First-principles data

formula & symmetry & functional & remark & result \\
\hline
NaLiF₂ & No. 164 & DFT-r2SCAN & - & total spin moment 0.00 μB/formula unit \\
Sr6FeNi3O12 & R32 & DFT-r2SCAN & another spin order may be lower & total spin moment 6.01 μB per formula unit \\
Li₂ZnMo₂N₄ & No. 186 & DFT-PBEsol & - & total spin moment 0.00 μB/formula unit \\
Ca₄CdCuO₆ & No. 12 & v2-sregTM & another spin order may be lower & magnetic moment per formula unit 1.00 μB \\
Eu₄BC₄ & No. 55 & PBE+U & another spin order may be lower & net magnetisation per formula unit 29.69 Bohr magnetons \\
brownmillerite Sr₂ScFeO₅ & - & PBE+U & - & magnetic moment per formula unit 0.00 μB \\
Rb₂CuNiCl₆ & No. 139 & r2SCAN+U & - & magnetic moment per formula unit 0.00 μB \\
MnFePd & Cm & DFT-PBE & - & net magnetic moment 0.00 μB per formula unit \\
Co₃In₂P₄ & No. 11 & r2SCAN+rVV10 & the magnetic order is undecided & total magnetic moment 0.34 μB per formula unit \\
Ta₂CH₂ & No. 164 & DFT-r2SCAN & - & net moment per formula unit 0.00 μB \\
CsK₂Ag₃As₂ & No. 166 & r2SCAN+rVV10 & - & total spin moment 0.00 μB/formula unit \\
L21 ScAg₂In & - & DFT-PBE & - & magnetic moment 0.00 μB/formula unit \\
FeCo₂Ge & No. 123 & DFT-PBEsol & - & magnetic moment 5.29 μB per formula unit \\
MnFe₂Pd₃Ni₃ & No. 155 & DFT (LDA) & another spin order may be lower & magnetic moment 12.24 μB/formula unit \\
Sr₃N₂Te & No. 14 & DFT-r2SCAN & - & magnetic moment per formula unit 0.00 μB \\
LiV₂O₅ & No. 31 & r2SCAN+U & - & magnetic moment 0.00 μB per formula unit \\
W₃Mo₁₃ & No. 38 & DFT-r2SCAN & - & net moment per formula unit 0.00 μB \\
cubic perovskite KVF₃ & - & RPBE & not the ground state & net magnetic moment 3.0 μB per formula unit \\
Cu3GeS3Br & Pm & DFT-r2SCAN & - & magnetic moment 0.00 μB/formula unit \\
CoNiAl₅ & No. 8 & DFT-r2SCAN & another spin order may be lower & net moment per formula unit 0.7 μB \\
Sc3CoNi2 & P4/mmm & HISS & - & net moment 1.46 μB/formula unit \\
TiGe₂O₆ & No. 15 & r2SCANh & - & net magnetisation 0.00 μB per formula unit \\
MoS2 & P-3m1 & DFT-PBE & - & magnetic moment 0.00 μB per formula unit \\
Tm₃PbB & No. 221 & DFT-PBEsol & another spin order may be lower & magnetic moment 4.76 μB/formula unit \\